Q: What does r²SCAN+rVV10 give for (NH₄)₂PO₃F·H₂O (P2₁/c)?
A: The electron DOS effective mass is 0.54 m_0, the electron effective density of states (Nc) at room temperature is 1e+19 cm⁻³, the energy separation to the next conduction band is 0.80 eV, the mh* is 46 m_0, the mh* (DOS) is 24 m_0 and the Nv at room temperature is 3e+21 cm⁻³.

Task: estimate the r²SCAN with HSE06 band edges result for an In_Ag center in silver indium tungstate (P2/c) (in the growth that favours it most) (remark: further charges may be stable).
Answer: defect formation energy E^f for a mid-gap Fermi level 0.72 eV

Q: What does r²SCAN+rVV10 shifted to the HSE06 gap give for C₄H₁₄O₈P₂Zn (C2/c)?
A: The refractive index in the long-wavelength limit is 1.55, the ε_inf is 2.39, the real part of the complex refractive index at 589 nm is 1.56, the long-wavelength refractive-index anisotropy is 0.026, the birefringence at a wavelength of 589 nm is 0.027 and the Abbe coefficient is 73.

Q: What does r²SCAN+rVV10 give for Cs₂CeBr₄Cl₂ (C2/m) (at 300 K)?
A: The lattice component of thermal conductivity (κl) is 0.33 W/(m K), the lattice thermal conductivity κl in the absence of isotopic disorder is 0.34 W/(m K), the lattice thermal conductivity κL for 100 nm grains is 0.31 W/(m K), the lattice thermal diffusivity is 0.29 mm²/s, the CV/V is 1.15 MJ/(m³ K) and the heat-capacity-weighted relative anharmonic linewidth (% of phonon frequency) is 7.5.

Q: What does r²SCAN+rVV10 give for Na₃Sn₄Cl₁₂ (Im3̄)?
A: The electric field gradient (EFG) Vzz at sodium nuclei is 1.57 ×10²¹ V/m², the Na quadrupolar asymmetry parameter ηQ is 0.01, the magnitude of CQ(Na) is 3.95 MHz, the position of the highest-frequency peak in the sodium NQR spectrum is 1.97 MHz, the electric field gradient (EFG) Vzz at tin nuclei is 1.79 ×10²¹ V/m² and the Sn quadrupolar asymmetry parameter ηQ is 0.00.

Q: What does DFT-r2SCAN give for Y5CoAg2 (Pbam)?
A: The L* value is 79, the CIELAB a* (+ red, − green) is -1, the b* (CIELAB color) is 3 and the CIELAB chroma C* is 3.

Task: estimate the DFT-PBEsol result for Cu₂HgSnSe₂Te₂ (Fmm2) (+0.5% uniaxial strain along [010]) (remark: without LO-TO splitting).
Answer: top zone-centre optical mode 203 cm⁻¹

Q: What does MACE-MPA-0 (machine-learned potential) give for YHfIr₂ (P4/mmm)?
A: The Voigt–Reuss–Hill shear modulus is 39.07 GPa, the Hill-averaged Young's modulus is 107.9 GPa, the C11 is 190.5 GPa, the C12 is 128.3 GPa, the C13 is 130.9 GPa and the C33 is 192.7 GPa.

Q: What does DFT-r2SCAN give for BaIr2GaGe (P4/nmm)?
A: The Drude plasma energy ħΩ_p is 3.74 eV, the square root of the mean-square Fermi velocity is 5.47 ×10⁵ m/s, the resistivity–mean free path product (ρλ) is 19.8 ×10⁻¹⁶ Ω m², the lowest Drude plasma frequency is 3.47 eV, the largest principal plasma frequency is 3.86 eV and the figure of merit ρλ along the optimal transport axis is 18.3 ×10⁻¹⁶ Ω m².

Q: What does DFT (LDA) give for ScNbN₂ (R3m) (remark: doubtful: it includes the strain energy of another functional's geometry)?
A: The ΔEf is -1.98 eV atom⁻¹.

Task: estimate the DFT-r2SCAN result for ZnBeO₂ (I4̄2d).
Answer: rms vibrational amplitude of zinc in the c direction at 298 K 0.080 Å, Zn RMS displacement ⊥ c at 298 K 0.070 Å, rms vibrational amplitude of beryllium in the c direction at 298 K 0.073 Å, Be RMS displacement ⊥ c at 298 K 0.070 Å, rms vibrational amplitude of oxygen in the c direction at 298 K 0.070 Å and O RMS displacement ⊥ c at 298 K 0.066 Å

Q: What does DFT-r2SCAN give for InMo₄S₈ (F4̄3m)?
A: The S 3p-band center vs. VBM (occupied states) is -3.67 eV.